Computed values

At the r²SCAN level, MgRhAu2 in P4/mmm shows an interband ε2 (3 eV) of 11 and an interband ε2 (5 eV) of 5.3.
At the r2SCAN+rVV10 level, CsScNpSe5 in Cmcm shows an effective density of valence states at 300 K of 8.8e+18 per cm³, a distance to the next valence band of its spin of 0.41 eV and a distance to the valence top of the other spin of 0.58 eV.
At the r²SCAN level, tetragonal W28Tc4Si7 (tungsten technetium silicide) in #99 shows a net moment of 0.0 μB per atom.
According to r²SCAN, BaZrMoN4 in P21/m has a hydrostatic bulk modulus of 70.4 GPa.
According to r²SCAN, cubic LaIrF6 (lanthanum iridium fluoride) in #225 has a field gradient Vzz (La) of 0.00 ×10²¹ V/m², a field gradient Vzz (Ir) of 0.00 ×10²¹ V/m², a field gradient Vzz (F) of 15.1 ×10²¹ V/m² and a field gradient's asymmetry (F) of 0.00.
According to r2SCAN + SOC, Rb2TcI2Cl4 in I4/mmm has a magnetic anisotropy constant of -1.35 MJ/m³ and a magnetic anisotropy energy of -2.4 meV per magnetic atom.
At the r2SCAN+rVV10 level, trigonal CaY2Th4Se12 (calcium yttrium thorium selenide) in #162 shows a shear modulus of 16 GPa and a Young's modulus of 40 GPa.
According to GGA-PBEsol, trigonal SrCa2Se3 (strontium calcium selenide) in #164 has a bulk modulus of 50 GPa.
According to r2SCAN+rVV10, hexagonal La6NiAs2 (lanthanum nickel arsenide) in #189 has an electrons per atom (filled shells, As 4s) of 1.5, a band centre from the Fermi level (filled shells, As 4s) of -10.61 eV, an electrons per atom (filled shells, As 4p) of 3.7 and a band centre from the Fermi level (filled shells, As 4p) of -2.78 eV.
According to HSE06, the (10-14) surface plane of geikielite (magnesium titanate) (outermost layer O, subsurface 2 O, from the bulk band edges) has a surface ionization energy of 8.4 eV.
According to r²SCAN, beta-copper niobate has a net moment of 0.0 μB per atom.
According to r²SCAN, AgSiBO4 in I-4 (remark: signs depend on the cell's orientation) has a Pockels coefficient (r51) of 0.63 pm/V, a Pockels coefficient (r13) of 0.49 pm/V, a Pockels coefficient (r63) of 0.18 pm/V and a Pockels coefficient (r41) of 0.18 pm/V.
According to r2SCANh, tetragonal FeIn2Th4RuAs2O10 in #115 (remark: the magnetic order is undecided) has a net moment of 0.0 μB per atom.
According to r²SCAN, the (100) orthorhombic intermetallic Ca4ZnGa3 surface in #25 (outermost layer Ca2ZnGa, subsurface Ca2Ga2 and, on the other side, outermost layer Ca2Ga2, subsurface Ca2ZnGa) has a mean surface energy of 0.78 J/m² and a mean tensile surface stress averaged over directions of -0.1 N/m.
According to r2SCAN+rVV10, monoclinic Rb3SmHo2Te6 (rubidium samarium holmium telluride) in #12 has a hole mass (along a) of 0.37 m_e, a hole mass (along b) of 0.37 m_e and a hole mass (normal to the ab plane) of 2.5 m_e.
At the r2SCAN+rVV10 level, Fm-3m YSb(100) on P21/c Co2Al9(001) shows a work of separation of 1.53 J/m², a shortest distance across of 2.61 Å and a contact potential of -0.33 eV.
At the r²SCAN level, trigonal intermetallic Ni2GaAl2 in #164 shows a net moment of 0.0 μB per atom.
According to r²SCAN, orthorhombic Sr2Cu3P4 (strontium copper phosphide) in #72 has a bulk modulus of 80 GPa.
At the r2SCAN shifted to the HSE06 gap level, monoclinic Gd5O4(SeO3)2Br3 in #12 shows a refractive index at 589 nm (at 30° from c) of 1.96, a refractive index at 589 nm (along b) of 2.02 and a refractive index at 589 nm (at 28° from a) of 2.06.
According to r2SCAN+rVV10, monoclinic ordered SnSe0.5S1.5 in #8 has an energy above hull of 7 meV/atom, a cohesive energy of 3.64 eV/atom, a density of 4.77 g/cm³ and a formation energy with spin-orbit coupling of -0.490 eV/atom.
According to r²SCAN, orthorhombic SrMgSnO4 (strontium magnesium tin oxide) in #26 has a density of 5.72 g/cm³, an energy above competing phases of 72 meV/atom and a cohesive energy of 5.12 eV/atom.
According to r²SCAN, SrEuAl3O7 in Cmm2 has a field gradient Vzz (Sr) of -7.35 ×10²¹ V/m², a field gradient's asymmetry (Sr) of 0.35, a quadrupole coupling size (Sr) of 54.2 MHz and a highest NQR line (Sr) of 8.95 MHz.
According to r²SCAN, rhombohedral ordered K2.5Li0.5Sb in #166 (remark: doubtful) has a hole mass (harmonic mean over directions) of 1.248 m_e.
According to r²SCAN, tetragonal intermetallic Sc2InAl2 in #127 has a mean Bader charge (Sc) of 1.32 e, a mean Bader charge (In) of -0.63 e and a mean Bader charge (Al) of -1.01 e.
According to r²SCAN, tetragonal intermetallic Pd13Be11Ga2 in #123 has a calculated band gap of 0.0 eV.
According to r2SCAN-L, monoclinic intermetallic Ca6Pd5 in #12 has a density of 4.54 g/cm³ and a states at Fermi level of 0.34 per eV per atom.
According to r²SCAN, tetragonal HfVN (hafnium vanadium nitride) in #129 has a mean Bader basin volume (Hf) of 11.8 Å³, a mean Bader basin volume (V) of 13.8 Å³ and a mean Bader basin volume (N) of 11.6 Å³.
At the r2SCAN+rVV10 with HSE06 band edges level, a film of tetragonal CuAlS2 (110) on kesterite-type Cu2ZnSnS4 (100) shows a valence offset (film less substrate) of -0.263 eV and a conduction offset (film less substrate) of 1.54 eV.
At the GGA-PBEsol level, the point defect Sb_Zn (next to 3 S and 1 Te) in rhombohedral ordered ZnS0.25Se0.25Te0.5 in #160 (1 of 16 replaced) shows a substitution energy of 2.3 eV.
At the r2SCAN with HSE06 band edges level, Ga vacancy in ZnGa4As4S in R3m (site 3a at 0 0 0.4, in the growth that favours it most) (remark: further charges may be stable) shows a formation energy with Fermi level at valence band top (charge -2) of 2.73 eV and a formation energy with Fermi level at valence band top (charge -3) of 3.64 eV.
According to r²SCAN, monoclinic FeNiAs4 (iron nickel arsenide) in #10 has an elastic constant (C44) of 72.3 GPa, an elastic constant (C55) of 133 GPa, an elastic constant (C66) of 124 GPa, an elastic constant (C15) of -0.3 GPa, an elastic constant (C25) of 7.4 GPa and an elastic constant (C35) of -2.1 GPa.
At the r²SCAN level, trigonal intermetallic IrAuSn2 in #164 shows a permittivity at 633 nm (ε1) of -4.1 and a permittivity at 633 nm (ε2) of 17.